Computed values

Within r2SCAN+rVV10, monoclinic InRh₂Te (space group P2₁/c, No. 14) is found to have a net spin moment of 0.0 Bohr magnetons per atom. orthorhombic NiMg₄La (space group Pmma, No. 51) was studied in DFT-r2SCAN, where its net spin moment equals 0.0 Bohr magnetons per atom. Within DFT-r2SCAN, monoclinic Ca₂PF (space group P2/m, No. 10) is found to have a net spin moment of 0.0 Bohr magnetons per atom. rhombohedral Ni₂BiYO₆ (space group R3, No. 146) was studied in r2SCAN+U, where its net spin moment equals 0.0 Bohr magnetons per atom. Within DFT-r2SCAN, rhombohedral Sc₄AsSe₃ (space group R3̄m, No. 166) is found to have a net spin moment of 0.0 Bohr magnetons per atom. A (010)-oriented surface of orthorhombic Co₃Mn₂Si (space group Cmmm, No. 65) (t_film = 11.9 Å) was studied in HISS, where its net spin moment equals 1.9 Bohr magnetons per atom. Within DFT-r2SCAN, hexagonal Ti₂LiN (space group P6₃/mmc, No. 194) is found to have a net spin moment of 0.0 Bohr magnetons per atom. Within r2SCAN+U+rVV10, monoclinic InMnRbCl₄ (space group P2₁/m, No. 11) is found to have a net spin moment of 0.0 Bohr magnetons per atom.